Simulation summary

When an atomically thin sheet of 3R graphite (C) (1 layer) is calculated with DFT-PBEsol, the calculated bandgap energy is 0.0 eV. As measured, C (graphene, P6/mmm) has a band gap of 0.0 eV (monolayer).
When monoclinic Ba1 La1 Nb1 O6 V1 [Pc] is calculated with DFT (r2SCAN), the calculated direct band gap is 0.92 eV.
When the triclinic Hg1 Nb1 O3(01-1) surface [P-1] is calculated with HSE06, with the vacuum from r²SCAN+rVV10, the surface HSE06 ionisation potential (IP) is 8.51 eV and the electron affinity χ of the lowest-energy surface calculated with HSE06 is 5.12 eV.
When Ta2WN3 [P-6] is calculated with DFT-PBEsol, the second-order elastic constant C33 is 626.9 GPa, the second-order elastic constant C44 is 163.6 GPa, the orientationally averaged unscreened plasma frequency is 4.417 eV, the Drude ħω_p (ab-plane component) is 4.577 eV, the bare c-axis plasma frequency ω_p,c is 4.078 eV and the bulk resistivity × MFP, directional mean is 12.73 10⁻¹⁶ Ω m².